Within DFT (r2SCAN), vacancy-mediated silicon diffusion on the indium sublattice in zinc-blende indium monophosphide (q = -2) is found to have a migration barrier (in all three dimensions) of 2.96 eV and a top of the highest hop in which the guest moves of 2.96 eV.
Within r2SCAN shifted to the HSE06 gap with spin–orbit coupling, SrMgBiI [R-3m] is found to have a refractive index at long wavelengths of 2.65, an electronic permittivity of 7.03, a refractive index at 589 nm of 3.09, a birefringence at long wavelengths of 0.100, a birefringence at 589 nm of 0.133 and an onset of direct absorption at 1 per μm of 1.57 eV.
Within DFT (PBEsol), Co4Al3Si [R3] (shear strain of +3.6% between the [1-100] and [0001] directions) is found to have a calculated band gap of 0.00 eV.
Within DFT (r2SCAN), CaCo2Si2 [I4/mmm] is found to have an elastic constant (C11) of 256 GPa, an elastic constant (C12) of 80.4 GPa, an elastic constant (C13) of 65.3 GPa, an elastic constant (C33) of 169 GPa, an elastic constant (C44) of 95.1 GPa and an elastic constant (C66) of 115 GPa.